Calculated properties

- cubic Mg₄P₆N₁₂Se (I4̄3m, no. 217), hole carriers: r2SCAN + SOC (remark: The holes are so heavy that they may hop rather than move in bands, which the calculation assumes) absolute Seebeck coefficient S(T = 600 K) at doping level N = 1e+18 cm⁻³ 861 μV/K, absolute Seebeck coefficient S(T = 600 K) at doping level N = 1e+19 cm⁻³ 663 μV/K, absolute Seebeck coefficient S(T = 600 K) at doping level N = 1e+20 cm⁻³ 464 μV/K, absolute Seebeck coefficient S(T = 600 K) at doping level N = 1e+21 cm⁻³ 266 μV/K
- hexagonal Dy(OH)3 (P63/m), holes: r2SCAN + SOC absolute Seebeck coefficient S(T = 600 K) at doping level N = 1e+18 cm⁻³ 639 μV/K, absolute Seebeck coefficient S(T = 600 K) at doping level N = 1e+19 cm⁻³ 442 μV/K, absolute Seebeck coefficient S(T = 600 K) at doping level N = 1e+20 cm⁻³ 252 μV/K, absolute Seebeck coefficient S(T = 600 K) at doping level N = 1e+21 cm⁻³ 115 μV/K
- orthorhombic As₂SO₆ (P2₁2₁2, no. 18), hole carriers: r2SCAN + SOC absolute Seebeck coefficient S(T = 600 K) at doping level N = 1e+18 cm⁻³ 669 μV/K, absolute Seebeck coefficient S(T = 600 K) at doping level N = 1e+19 cm⁻³ 471 μV/K, absolute Seebeck coefficient S(T = 600 K) at doping level N = 1e+20 cm⁻³ 277 μV/K, absolute Seebeck coefficient S(T = 600 K) at doping level N = 1e+21 cm⁻³ 115 μV/K